{"compound": "Rh₃Bi₂S₂", "space_group": "C2/m", "method": "r2SCAN meta-GGA", "unit cell volume (28 atoms) [Å³]": 562.5}
{"compound": "ScHf₅N₅", "space_group": "C2/m", "method": "r2SCAN meta-GGA", "unit cell volume (22 atoms) [Å³]": 276.1, "volume per atom [Å³]": 12.55}
{"compound": "Li₂MgBrCl₃", "space_group": "Amm2", "method": "DFT (PBEsol)", "unit cell volume (14 atoms) [Å³]": 279.5, "volume per atom [Å³]": 19.97}
{"compound": "Y₂S", "space_group": "P6₃mc", "method": "DFT (PBEsol)", "unit cell volume (6 atoms) [Å³]": 150.4}
{"compound": "Sr₃CaF₈", "space_group": "I4/mmm", "method": "SOGGA", "unit cell volume [Å³]": 366.5, "number of formula units Z": 2, "volume per atom [Å³]": 15.27}
{"compound": "CuBaOH", "space_group": "P4/nmm", "method": "r2SCAN meta-GGA", "unit cell volume (Z = 2) [Å³]": 113.8}
{"compound": "AgRa₂ReO₆", "space_group": "Fm-3m", "method": "r2SCAN meta-GGA", "unit cell volume (40 atoms) [Å³]": 625.9, "volume per atom [Å³]": 15.65}
{"compound": "VRu3", "space_group": "I4/mmm", "method": "r2SCAN meta-GGA", "unit cell volume [Å³]": 108.2, "number of formula units Z": 2, "volume per atom [Å³]": 13.52}